Simulation summary

formula & symmetry & case & method & volume per atom [Å3/atom] \\
\hline
Sn3Se5 & P-3m1, trigonal & - & r2SCAN+rVV10 & 26.7 \\
Ba2Sr2PdAu2 & C2/m, monoclinic & - & DFT-r2SCAN & 36.5 \\
HfTiGeSi3 & C2, monoclinic & - & DFT-PBEsol & 15.2 \\
CsGdSe2 & R-3m & - & r2SCAN+rVV10 & 32.6 \\
ScTaO4 & I4_1/a, tetragonal & 20 GPa & MACE-MPA-0 (machine-learned potential) & 10.0 \\
LiPa5Se8 & I-4 & - & DFT-r2SCAN & 23.8 \\
MgZn3S2SeTe & Pm, monoclinic & - & DFT-r2SCAN & 23.3 \\
LaIr2Sn4 & Pnma, orthorhombic & - & DFT-r2SCAN & 21.8 \\